{"compound": "HgIn(10-14) (R-3m)/Ca3WO6(001) (P2_1/c) interface", "method": "r2SCAN+rVV10", "remark": "this method failed a lab check: work of separation", "work of separation [J/m²]": 0.91}
{"compound": "monoclinic NbS4", "space_group": "C2/c", "system": "Br substitutional on S (Br_S), at (0.01, 0.15, 0.02), Wyckoff 8f, defect E_form minimized over allowed chemical potentials", "method": "r2SCAN+rVV10 with HSE06 band edges", "remark": "further charges may be stable", "formation energy with Fermi level at valence band top (charge 0) [eV]": 1.73, "formation energy with Fermi level at valence band top (charge -1) [eV]": 1.94}
{"compound": "orthorhombic ZrCu2Se2Te", "space_group": "Imm2", "method": "r2SCAN+rVV10", "formation energy [eV per atom]": -0.6}
{"compound": "monoclinic MnSrSi2O6", "space_group": "C2/c", "method": "r2SCAN+U", "mean phonon frequency (Sr) [cm-1]": 138, "mean phonon frequency (Mn) [cm-1]": 196, "mean phonon frequency (Si) [cm-1]": 579, "mean phonon frequency (O) [cm-1]": 491}
{"compound": "orthorhombic La4O4Se3", "space_group": "Amm2", "system": "temp. 600 K", "method": "r²SCAN", "lattice thermal conductivity [W/(m K)]": 2.3, "isotopically pure lattice thermal conductivity [W/(m K)]": 2.3, "lattice thermal conductivity in 100 nm grains [W/(m K)]": 1.9, "lattice thermal diffusivity [mm²/s]": 1.2, "isochoric heat capacity [MJ/(m³ K)]": 1.90, "heat capacity weighted anharmonic linewidth percent of frequency": 4.0}
{"compound": "a-Ag17Se83", "method": "r2SCAN+rVV10", "remark": "a learned potential made the glass", "density [g/cm³]": 5.248, "Young's modulus [GPa]": 21.228, "mean coordination": 3.005, "mean bond length [Å]": 2.547, "formation energy [eV/atom]": 0.073}
{"compound": "tetragonal SnMg3SrN4", "space_group": "I4_1/a", "method": "r²SCAN", "energy above hull [meV/atom]": 0.0, "cohesive energy [eV/atom]": 4.04, "density [g/cm³]": 4.39, "formation energy with spin-orbit coupling [eV/atom]": -0.776}
{"compound": "orthorhombic NbNi2BO6", "space_group": "Pnma", "method": "r2SCAN+U", "highest phonon frequency [cm-1]": 1102, "highest longitudinal phonon frequency at gamma [cm-1]": 1102, "mean phonon frequency [cm-1]": 450, "Debye temperature of the mean phonon frequency [K]": 864, "widest phonon gap [cm-1]": 60, "zero point energy [meV/atom]": 83.7}